tetragonal Ir-Cu-Sn compound IrCuSn4 in I41/amd / DFT-r2SCAN / interband ε2 (3 eV): 14 / interband ε2 (5 eV): 9.8
tetragonal yttrium rhodium iridium germanide (Y2RhIr3Ge4) in P-4m2 / DFT-r2SCAN / interband ε2 (3 eV): 10 / interband ε2 (5 eV): 7.7
hexagonal calcium titanium selenide (CaTiSe3) in P63/mmc / r2SCAN+rVV10 / interband ε2 (0.5 eV): 18 / interband ε2 (0.75 eV): 8.2 / interband ε2 (1 eV): 8.5 / interband ε2 (1.25 eV): 11 / interband ε2 (1.5 eV): 12 / interband ε2 (2 eV): 7.9
orthorhombic yttrium rhodium germanide (Y3Rh2Ge7) in Cmmm / DFT-r2SCAN / interband ε2 (3 eV): 14 / interband ε2 (5 eV): 9.3
Sr2RhPd3Sn4 in P-4m2 / DFT-r2SCAN / interband ε2 (3 eV): 5.3 / interband ε2 (5 eV): 6.6
ZrAgAl2 in P4/mmm / DFT-r2SCAN / interband ε2 (3 eV): 15 / interband ε2 (5 eV): 11
monoclinic La-Pd-Al compound La2Pd2Al3 in C2/m / DFT-r2SCAN / interband ε2 (3 eV): 8.9 / interband ε2 (5 eV): 7.2
orthorhombic yttrium platinum arsenide (Y2Pt8As) in Amm2 / DFT-r2SCAN / interband ε2 (3 eV): 12 / interband ε2 (5 eV): 7.1
orthorhombic Y3MgAgAu2Ga2 in Amm2 / DFT-r2SCAN / interband ε2 (3 eV): 12 / interband ε2 (5 eV): 5.5
Ca4IrGa12 in Im-3m / DFT-r2SCAN / interband ε2 (0.5 eV): 93 / interband ε2 (0.75 eV): 70 / interband ε2 (1 eV): 66 / interband ε2 (1.25 eV): 45 / interband ε2 (1.5 eV): 28 / interband ε2 (2 eV): 18
Yb2SnGe2 in P4/mbm / DFT-r2SCAN / interband ε2 (3 eV): 12 / interband ε2 (5 eV): 6.9
Ba3Mg3Ag8 in Immm / DFT-r2SCAN / interband ε2 (0.5 eV): 79 / interband ε2 (0.75 eV): 59 / interband ε2 (1 eV): 37 / interband ε2 (1.25 eV): 26 / interband ε2 (1.5 eV): 19 / interband ε2 (2 eV): 12